DFT results

K₂NaIrO₄ (No. 82) by r²SCAN -> magnetisation μ_0M 0.17 T
ThB₂O₅ (No. 15), conduction-band electrons by HSE06 + SOC -> thermoelectric power (TEP) at 300 K with doping of 1e+18 per cubic centimetre -394 uV/K, thermoelectric power (TEP) at 300 K with doping of 1e+19 per cubic centimetre -205 uV/K, thermoelectric power (TEP) at 300 K with doping of 1e+20 per cubic centimetre -68 uV/K
HfOS (No. 62) by r2SCAN+rVV10 -> B_0 113 GPa
In₆TeO₁₂ (No. 148), point defect Sn_In, defect formation energy minimized over growth conditions by r2SCAN with HSE06 band edges -> ΔH_f (E_F = E_VBM + E_g/2) -0.97 eV